Simulation summary

Calculations on hexagonal WS2 (0001) on top of trigonal BaMg2As2 (10-11) with r²SCAN+rVV10 with HSE06 band edges yield a valence band step from BaMg2As2 to WS2 of -0.98 eV and a conduction band step from BaMg2As2 to WS2 of -1.05 eV.
Calculations on ZrCoZn in Cmcm (-0.8% uniaxial strain along [001]) with DFT-r2SCAN (remark: without LO-TO splitting) yield a maximum zone-center phonon frequency (no LO-TO splitting) of 256 1/cm.
Calculations on Ba2RhPd3Ge4 in P-4m2, #115 with DFT-r2SCAN yield a closest Pd–Ge contact distance of 2.52 Å, a closest Rh–Ge contact distance of 2.52 Å and a closest Ba–Pd contact distance of 3.40 Å.
Calculations on Ti3ZnC2O2 in P-3m1, #164 with DFT-r2SCAN yield a ρ_calc of 4.90 g/cm^3, an energy relative to the most stable decomposition products of 133 meV/atom, an atomisation energy per atom of 6.18 eV atom⁻¹ and a total density of states (TDOS) at EF of 0.18 per eV per atom.
Calculations on Ba4AgF10 in R-3m with DFT-r2SCAN yield an effective DOS Nv (T = 300 K) of 2.6e+20 cm⁻³, an energy separation to the next valence band of the same spin of 0.18 eV and a ΔE to VB top of opposite spin of 0.33 eV.
Calculations on FeVO4-II with DFT-HSE06 yield a theoretical smallest valence-to-conduction band separation at the same k-point of 3.36 eV. Experimentally, FeVO4 (P-1) has an optical gap of 2.1 eV.
With r²SCAN+rVV10, we obtain for Ba4Te3Se in Pmmm, #47 (at 600 K) a lattice thermal conductivity along the a axis within a single 100 nm grain of 1.6 W m-1 K-1, a κL ∥ b (within one 100 nm grain) of 1.7 W m-1 K-1 and a lattice thermal conductivity along the c axis within a single 100 nm grain of 1.6 W m-1 K-1.
Calculations on rhodonite (MnSiO3) in P-1, #2 with r²SCAN+U yield an elastic stiffness C45 of -5.0 GPa, an elastic stiffness C46 of -5.7 GPa and an elastic stiffness C56 of 5.0 GPa.
With DFT-r2SCAN, we obtain for Ti2Au3Zn3 in R3m, #160 a mean Bader effective charge QB of Ti of 1.49 e, a mean Bader effective charge QB of Au of -1.16 e and a mean Bader effective charge QB of Zn of 0.17 e.
Calculations on Ba6As2NBr3 in C2/m with r²SCAN+rVV10 yield a 5p orbital population per Ba atom (occupied states) of 6.0, a Ba 5p-band center vs. VBM (occupied states) of -12.85 eV, a 4s orbital population per As atom (occupied states) of 1.8, an As 4s-band center vs. VBM (occupied states) of -8.33 eV, a 4p orbital population per As atom (occupied states) of 4.9 and an As 4p-band center vs. VBM (occupied states) of -0.40 eV.
With DFT-r2SCAN, we obtain for Mg4Pd5Sb4 in R3m, #160 a CIELAB lightness L* of 52, a CIELAB a* of 14, a yellowness (b*) of -22 and a chroma C* of 26.
Calculations on Pd9InSn2 in P4/mmm, #123 with DFT-r2SCAN yield a mean interband ε″ (800–2500 nm) of 35.
With PET-OMat-S (machine-learned potential), we obtain for Ti2AlC in R-3m (-1.5% biaxial strain in the (11-20) plane, other dimensions held) an E_strained − E_unstrained of 6.519 meV/atom and a mean in-plane stress (negative in compression) of -5.136 GPa.
Calculations on SrZn2WN4 in I-42m with DFT-r2SCAN yield an elastic stiffness C11 of 238 GPa, an elastic stiffness C12 of 108 GPa, an elastic stiffness C13 of 99.3 GPa, an elastic stiffness C33 of 104 GPa, an elastic stiffness C44 of 60.7 GPa and an elastic stiffness C66 of 53.6 GPa.
Calculations on p-type transport in MgSnO3 in I4/mcm, #140 with HSE06 with spin–orbit coupling yield a Seebeck coefficient α for a doping density of 1e+18/cm³ at 300 K of 807 μV K⁻¹, a Seebeck coefficient α for a doping density of 1e+19/cm³ at 300 K of 609 μV K⁻¹, a Seebeck coefficient α for a doping density of 1e+20/cm³ at 300 K of 411 μV K⁻¹ and a Seebeck coefficient α for a doping density of 1e+21/cm³ at 300 K of 215 μV K⁻¹.
With r²SCAN+rVV10, we obtain for C8H16HgMnN12S8 in I-4, #82 a mean atoms-in-molecules (AIM) basin volume for Hg of 21.4 Å^3, a mean atoms-in-molecules (AIM) basin volume for Mn of 12.0 Å^3, a mean atoms-in-molecules (AIM) basin volume for C of 8.7 Å^3, a mean atoms-in-molecules (AIM) basin volume for N of 17.3 Å^3, a mean atoms-in-molecules (AIM) basin volume for H of 3.2 Å^3 and a mean atoms-in-molecules (AIM) basin volume for S of 29.5 Å^3.
With DFT-r2SCAN, we obtain for W3RhB3 in Cmcm, #63 an enthalpy of formation of -0.36 eV atom⁻¹.
With r²SCAN+rVV10, we obtain for Cs4PdP2Se8 in P21/c an E above hull of 0.0 meV/atom, an atomisation energy per atom of 3.31 eV atom⁻¹ and a ρ_calc of 4.44 g/cm^3.
Calculations on BaMnTeO6 in P312, #149 with r²SCAN+U yield a closest Mn–O contact distance of 1.91 Å, a closest Te–O contact distance of 1.93 Å and a closest Ba–O contact distance of 2.69 Å.
Calculations on cubic Ba2MgWO6 (100) on top of tetragonal ZrO2 (001) with r²SCAN+rVV10 with HSE06 band edges yield a valence band step from ZrO2 to Ba2MgWO6 of 0.75 eV and a conduction band step from ZrO2 to Ba2MgWO6 of -0.65 eV.
Calculations on Fe2AlSi in P4/mmm, #123 with r²SCAN with spin–orbit coupling yield a spin magnetisation of 0.11 T.
With DFT-r2SCAN, we obtain for LiCu2BP2O8(OH)2 in C2/c a magnetic moment per atom of 0.11 μ_B/atom.
With DFT-r2SCAN, we obtain for Ti3Al in Pmmn an orbital-resolved DOS at EF for Ti 3d (eV⁻¹ per Ti atom) of 0.89 and an orbital-resolved DOS at EF for Al 3p (eV⁻¹ per Al atom) of 0.21.
Calculations on In2Te5(I) with HSE06 with spin–orbit coupling yield a thermopower S (undoped, T = 600 K) of -251 μV K⁻¹ and a thermopower S (undoped, T = 900 K) of -199 μV K⁻¹.
Calculations on Rb2PuI2Br4 in C2/m, #12 with r²SCAN+U yield an E above hull of 54 meV/atom and a ρ_calc of 4.49 g/cm^3.
With r²SCAN with spin–orbit coupling, we obtain for Ca5As4 in Cmce, #64 (remark: The undoped crystal's own electrons and holes change the coefficient by 10 μV/K or more up to 10¹⁹ per cm³ at 600 K and up to 10²⁰ at 900 K, and the second set's often at heavier doping and lower temperature too. Those values, of which some even have their sign reversed, hang on the gap, and on giving electrons and holes the same relaxation time. r2SCAN usually makes a gap too narrow. HSE06 gives these bands a gap of 0.80 eV) a conductivity-to-relaxation-time ratio (undoped, c direction, 300 K) of 0.00091 ×10¹⁸ per Ω m s, a conductivity-to-relaxation-time ratio (undoped, c direction, 600 K) of 0.23 ×10¹⁸ per Ω m s and a conductivity-to-relaxation-time ratio (undoped, c direction, 900 K) of 1.7 ×10¹⁸ per Ω m s.
With r²SCAN+rVV10, we obtain for a film of tetragonal Fe2B (001) on tetragonal Ba3SiO5 (001) a minimum atom–atom distance between film and substrate of 1.35 Å and an interface dipole of 4.42 eV.
Calculations on FrAcF4 in P4/mmm, #123 with DFT-r2SCAN yield a mean atoms-in-molecules (AIM) basin volume for Fr of 38.6 Å^3, a mean atoms-in-molecules (AIM) basin volume for Ac of 21.8 Å^3 and a mean atoms-in-molecules (AIM) basin volume for F of 16.4 Å^3.
Calculations on LiCrP2O7 in C2, #5 with r²SCAN+U shifted to the HSE06 gap yield a n∞ of 1.72, an optical permittivity ε_opt of 2.97, an index of refraction n for 589 nm light of 1.74, a birefringence in the long-wavelength limit of 0.030, a Δn(589 nm) of 0.031 and an Abbe number of 53.
Calculations on Co substituting for Fe in FeRh4 in I4/mmm (1 in 5) with DFT-PBEsol (remark: not the ground state) yield a N(E) within ~0.4 eV of EF of 1.326 states/eV per atom, a spin polarisation of the electronic states near the Fermi level of 2.79 %, a total spin magnetic moment of the cell of 11.89 μ_B and a max. atomic spin moment ms of 2.520 μ_B.
Calculations on Y2InCl7 in Pnma, #62 with DFT-HSE06 yield a theoretical VBM–CBM gap of 4.70 eV.
With DFT-r2SCAN, we obtain for CaZr2Pd9 in P4/mmm, #123 an ε2^inter(0.5 eV) of 22, an ε2^inter(0.75 eV) of 11, an ε2^inter(1 eV) of 9.4, an ε2^inter(1.25 eV) of 5.7, an ε2^inter(1.5 eV) of 12 and an ε2^inter(2 eV) of 38.